{"compound": "V3Co4Ga", "space_group": "P4/mmm", "method": "r2SCAN", "C11 [GPa]": 363, "C12 [GPa]": 96.3, "C13 [GPa]": 164, "C33 [GPa]": 293, "C44 [GPa]": 127, "C66 [GPa]": 70.2}
{"compound": "Na2CaHgSb2", "space_group": "Pmc21, #26", "method": "r²SCAN+rVV10", "C11 [GPa]": 73.5, "C12 [GPa]": 22.9, "C13 [GPa]": 18.6, "C22 [GPa]": 61.4, "C23 [GPa]": 19.1, "C33 [GPa]": 60.2}